DFT results

We ran r2SCAN on ScPd2Cu [P4/mmm] and found that its volume per atom is 14.9 Å3/atom. When TiAuIn [F-43m] is calculated with r2SCAN (remark: signs depend on the cell's orientation), the piezoelectric stress constant (e14) is -0.11 C m⁻². We ran r2SCAN on a Li2MgZnN2(11-20) slab [R3m] (5.2-Å-thick slab) and found that its CBM depth below vacuum is 2.75 eV. We ran PBEsol on W4AuGeC2 [P-6m2] (on the lattice of Cr4AuGeC2) and found that its N(E) within ~0.2 eV of E_F is 0.556 states/eV per atom. We ran r²SCAN+rVV10 on C7H9LiO9S [P-1] and found that its energy above the convex hull is 110 meV/atom, its cohesion energy is 4.79 eV atom⁻¹ and its mass per unit volume is 1.86 g/cm³. We ran HSE06 on KAg2MnCl6 [P1] and found that its largest magnitude of the magnetisation integrated over one Mn-centred atomic sphere is 4.48 Bohr magnetons, its largest magnitude of the magnetisation integrated over one Ag-centred atomic sphere is 0.30 Bohr magnetons and its largest magnitude of the magnetisation integrated over one Cl-centred atomic sphere is 0.14 Bohr magnetons. We ran MS-B86bl on CoPd4Al5 [P4/mmm] and found that its computed E_gap is 0.00 eV. We ran r²SCAN+rVV10 on NaGaTeS [I212121] and found that its d_NN(Ga–S) is 2.29 Å, its d_NN(Ga–Te) is 2.60 Å and its d_NN(Na–S) is 2.79 Å. When MgCo6GaC2 [Fm-3m] (-3% strain applied along the [111] axis) is calculated with PBEsol, the net magnetic moment μ is 0.09 μB per atom. When LaNi3Zn2 [P6/mmm] is calculated with r2SCAN, the formation energy is -0.34 eV atom⁻¹. We ran r²SCAN+rVV10 on In2VAsSe6 [Pm] (remark: the magnetic order is undecided) and found that its largest local moment is 1.83 Bohr magnetons, its saturation magnetization is 0.08 T, its magnitude of the spin polarization at the Fermi level is 56 % and its energy change from FM to the most stable non-FM ordering is 0.0 meV per magnetic atom. When CaPd4ZnSb2 [R-3m] is calculated with r2SCAN, the volume per atom is 19.2 Å3/atom. When a ZrAgZn(21-30) slab [P6_3/mmc] is calculated with r2SCAN, the surface formation energy is 1.72 J/m^2. When O vacancy in Ba2SrSeO6 [Fm-3m] (in the growth that favours it most) is calculated with r²SCAN with HSE06 band edges (remark: further charges may be stable), the formation energy (charge +2, Fermi level at VBM) is -2.38 eV, the formation energy (charge +1, Fermi level at VBM) is -0.20 eV and the formation energy (charge 0, Fermi level at VBM) is 2.11 eV. When C10H20Cl2N2O2Si2 [P2_1/c] is calculated with r²SCAN+rVV10, the n(C 2p) per atom summed over filled states is 3.0, the centre of gravity of the occupied C 2p states with respect to the top of the valence band is -3.94 eV, the n(O 2p) per atom summed over filled states is 4.6, the centre of gravity of the occupied O 2p states with respect to the top of the valence band is -3.62 eV, the n(Cl 3p) per atom summed over filled states is 5.6 and the centre of gravity of the occupied Cl 3p states with respect to the top of the valence band is -0.75 eV. We ran r²SCAN+rVV10 on Cs2NaPa3S8 [R3m] and found that its volume per atom is 34.5 Å3/atom.